Compound; Symmetry; Theory; Remark; Magnetic moment [μB per formula unit]
SrBe3O4; P6_322, no. 182; r²SCANh; -; 0.00
InMnGaF6; P312; B3LYP; -; 5.00
PbFe2HfO6; R3, no. 146; DFT (PBEsol); -; 0.00
Na2CdSiO4; I-42m, no. 121; r2SCAN meta-GGA; -; 0.00
Cu7Fe; Fm-3m, no. 225; PBEsol+SOC; not the ground state; 2.47
TaNTe; Pmmn, no. 59; r²SCAN+rVV10; -; 0.00
Ta2O3(C2O4)2; C2/m, no. 12; r²SCAN+rVV10; -; 0.00
K2MgPd3S2; P-3m1, no. 164; r2SCAN meta-GGA; -; 0.00
marcasite-type osmium diantimonide; -; r2SCAN meta-GGA; -; 0.00
Mn5Ti7O16; P-1, no. 2; r²SCAN+U; -; 9.00
Ba2EuSbO6; Fm-3m; DFT (PBEsol); -; 6.0
NdCo2In; Pmma, no. 51; r2SCAN meta-GGA; "4f moments left out; the magnetic order is undecided"; 3.67
BiFeO4; I4_1md, no. 109; r²SCAN+U; -; 0.00
Be2AsI; I-42d, no. 122; r2SCAN meta-GGA; -; 0.00
SrLaFeMoO6; P21/m; r²SCAN+U; -; 0.00
half-Heusler HoAuPb; -; HSE12s; other calculations of this phase find no net moment; 3.32
NaLaIrH6; F-43m, no. 216; r2SCAN meta-GGA; -; 0.00
MnZn3; Pm-3m, no. 221; DFT (PBE); other calculations of this phase find no net moment; 1.94
Sc5AgGa2; I4/mcm, no. 140; r2SCAN meta-GGA; -; 0.00
Co4Ga3Ge; P4/mmm, no. 123; DFT-LDA; -; 1.20
cesium metaphosphate; Pnma, no. 62; r2SCAN meta-GGA; -; 0.00
Li4TaIr3O8; R-3m, no. 166; vdW-DF2; another spin order may be lower; 2.00
Cs2KNbSn5; Cmcm, no. 63; r2SCAN meta-GGA; -; 0.46
CsHgVCl6; C2; r²SCAN+U+rVV10; -; 0.00